zinc beryllium sulfide ZnBeS2 in Pmn2_1 by r2SCAN → constant-volume heat capacity at 50 K 13.6 J/(mol K), constant-volume heat capacity at 100 K 36.0 J/(mol K), constant-volume heat capacity at 200 K 67.6 J/(mol K), constant-volume heat capacity at 298 K 82.0 J/(mol K), constant-volume heat capacity at 600 K 94.4 J/(mol K), constant-volume heat capacity at 1000 K 98.0 J/(mol K)
L21 AlTiZr2 by r2SCAN → constant-volume heat capacity at 50 K 26.4 J/(mol K), constant-volume heat capacity at 100 K 61.6 J/(mol K), constant-volume heat capacity at 200 K 86.8 J/(mol K), constant-volume heat capacity at 298 K 93.6 J/(mol K), constant-volume heat capacity at 600 K 98.0 J/(mol K), constant-volume heat capacity at 1000 K 99.2 J/(mol K)
lithium orthogermanate (Li4GeO4) in Cmcm by r2SCAN → constant-volume heat capacity at 50 K 9.9 J/(mol K), constant-volume heat capacity at 100 K 43.2 J/(mol K), constant-volume heat capacity at 200 K 113.4 J/(mol K), constant-volume heat capacity at 298 K 156.6 J/(mol K), constant-volume heat capacity at 600 K 203.4 J/(mol K), constant-volume heat capacity at 1000 K 216.0 J/(mol K)
copper zinc platinum oxide CuZnPtO4 in Imma by r2SCAN → constant-volume heat capacity at 50 K 19.6 J/(mol K), constant-volume heat capacity at 100 K 53.2 J/(mol K), constant-volume heat capacity at 200 K 103.6 J/(mol K), constant-volume heat capacity at 298 K 132.3 J/(mol K), constant-volume heat capacity at 600 K 161.7 J/(mol K), constant-volume heat capacity at 1000 K 169.4 J/(mol K)
CoSr2O2Cl2 in I4/mmm by r2SCAN+U → constant-volume heat capacity at 50 K 39.2 J/(mol K), constant-volume heat capacity at 100 K 95.2 J/(mol K), constant-volume heat capacity at 200 K 140.7 J/(mol K), constant-volume heat capacity at 298 K 156.8 J/(mol K), constant-volume heat capacity at 600 K 169.4 J/(mol K), constant-volume heat capacity at 1000 K 172.9 J/(mol K)
calcium tin oxide Ca3Sn2O7 in Cmc2_1 by r2SCAN → constant-volume heat capacity at 50 K 29 J/(mol K), constant-volume heat capacity at 100 K 97 J/(mol K), constant-volume heat capacity at 200 K 192 J/(mol K), constant-volume heat capacity at 298 K 238 J/(mol K), constant-volume heat capacity at 600 K 281 J/(mol K), constant-volume heat capacity at 1000 K 293 J/(mol K)
T2-Al2MgC2 by r2SCAN → constant-volume heat capacity at 50 K 5.0 J/(mol K), constant-volume heat capacity at 100 K 24.5 J/(mol K), constant-volume heat capacity at 200 K 63.0 J/(mol K), constant-volume heat capacity at 298 K 86.5 J/(mol K), constant-volume heat capacity at 600 K 112.5 J/(mol K), constant-volume heat capacity at 1000 K 120.0 J/(mol K)